Calculations on tetragonal LaVO4 [I41/amd] with DFT (PBEsol) yield a formation energy of -3.12 eV atom⁻¹.
With DFT (r2SCAN), we obtain for beta-Zn2V2O7 [C2/m] a formation energy of -2.22 eV atom⁻¹.
With r²SCANh, we obtain for LiBeBO3 [P1] a formation energy of -2.66 eV atom⁻¹.
Calculations on Nb5NiAuGa [Fmmm] with DFT (r2SCAN) yield a formation energy of -0.22 eV atom⁻¹.
With r²SCAN+rVV10, we obtain for Mg3Zn3As4 [P3m1] a formation energy of -0.51 eV atom⁻¹.
With r²SCAN+U, we obtain for SrCr2O4 [Pmmn] a formation energy of -2.66 eV atom⁻¹.
Calculations on AgMnF4 [P21/c] with DFT (PBE) yield a formation energy of -1.97 eV atom⁻¹.
Calculations on V3Re3RuSi [R3m] with DFT (r2SCAN) yield a formation energy of -0.48 eV atom⁻¹.
Calculations on RuRh [P-3m1] with DFT (PBE) (remark: doubtful: it includes the strain energy of another functional's geometry) yield a formation energy of 0.00 eV atom⁻¹.
Calculations on WMoC [P3m1] with DFT (PBEsol) yield a formation energy of -0.09 eV atom⁻¹.
Calculations on B4S6Cl4 [P1] with r²SCAN+D4 yield a formation energy of -0.68 eV atom⁻¹.
Calculations on NaW2O6 [Cmcm] with r²SCAN+U yield a formation energy of -2.13 eV atom⁻¹.
Calculations on Sn2SiO4 [C2/c] with r²SCAN+rVV10 yield a formation energy of -2.06 eV atom⁻¹.
With PBE+D3(BJ), we obtain for 6H-SiC [P63mc] (initial structure: P63mc) (remark: doubtful: it includes the strain energy of another functional's geometry) a formation energy of -0.37 eV atom⁻¹. In the lab, SiC (P63mc) shows a formation enthalpy of -65.2 kJ/mol (6H, 298 K).
Calculations on Os2PtBe [P4mm] with DFT (r2SCAN) yield a formation energy of -0.24 eV atom⁻¹.
With DFT (r2SCAN), we obtain for skutterudite LaRu4As12 a formation energy of -0.56 eV atom⁻¹.